Computed values

At the r²SCAN level, SrHfO3 (space group Pnma) shows an rms displacement u_rms of O along [100] at T = 298 K of 0.090 Å, an RMS atomic displacement (O, b axis, 298 K) of 0.088 Å and an rms displacement of O along c at 298 K of 0.085 Å.
According to r²SCAN, Zr₂Pt₂AlBi (space group I-42d, #122) has an rms displacement of Zr along c at 298 K of 0.064 Å, an rms vibrational amplitude of zirconium in a direction perpendicular to c at 298 K of 0.066 Å, an rms displacement of Pt along c at 298 K of 0.068 Å, an rms vibrational amplitude of platinum in a direction perpendicular to c at 298 K of 0.067 Å, an rms displacement of Al along c at 298 K of 0.075 Å and an rms vibrational amplitude of aluminum in a direction perpendicular to c at 298 K of 0.077 Å.
At the r²SCAN level, PrGaO₃ (space group Pnma, #62) shows an rms displacement u_rms of O along [100] at T = 298 K of 0.079 Å, an RMS atomic displacement (O, b axis, 298 K) of 0.076 Å and an rms displacement of O along c at 298 K of 0.075 Å.
According to r²SCAN, post-perovskite CaRuO₃ has an rms displacement u_rms of O along [100] at T = 298 K of 0.069 Å, an RMS atomic displacement (O, b axis, 298 K) of 0.073 Å and an rms displacement of O along c at 298 K of 0.069 Å.
According to r²SCAN, CuMgAs₂O₇ (space group P2₁/c, #14) has an rms displacement u_rms of As along [100] at T = 298 K of 0.064 Å, an RMS atomic displacement (As, b axis, 298 K) of 0.068 Å, an rms displacement of As along c at 298 K of 0.071 Å, an rms displacement u_rms of O along [100] at T = 298 K of 0.097 Å, an RMS atomic displacement (O, b axis, 298 K) of 0.092 Å and an rms displacement of O along c at 298 K of 0.114 Å.
At the r²SCAN level, LiNdTi₂O₆ (space group Pmc2₁, #26) shows an rms displacement u_rms of Li along [100] at T = 298 K of 0.125 Å, an RMS atomic displacement (Li, b axis, 298 K) of 0.130 Å, an rms displacement of Li along c at 298 K of 0.118 Å, an rms displacement u_rms of Nd along [100] at T = 298 K of 0.064 Å, an RMS atomic displacement (Nd, b axis, 298 K) of 0.065 Å and an rms displacement of Nd along c at 298 K of 0.065 Å.
According to r²SCAN+U, Ni2FeAsO6 (space group R3) has an rms displacement of Ni along c at 298 K of 0.064 Å, an rms vibrational amplitude of nickel in a direction perpendicular to c at 298 K of 0.060 Å, an rms displacement of Fe along c at 298 K of 0.064 Å, an rms vibrational amplitude of iron in a direction perpendicular to c at 298 K of 0.062 Å, an rms displacement of As along c at 298 K of 0.053 Å and an rms vibrational amplitude of arsenic in a direction perpendicular to c at 298 K of 0.051 Å.
According to r²SCAN+U, MgFeInO₄ (space group Imma, #74) has an rms displacement u_rms of Mg along [100] at T = 298 K of 0.072 Å, an RMS atomic displacement (Mg, b axis, 298 K) of 0.078 Å, an rms displacement of Mg along c at 298 K of 0.071 Å, an rms displacement u_rms of Fe along [100] at T = 298 K of 0.062 Å, an RMS atomic displacement (Fe, b axis, 298 K) of 0.065 Å and an rms displacement of Fe along c at 298 K of 0.063 Å.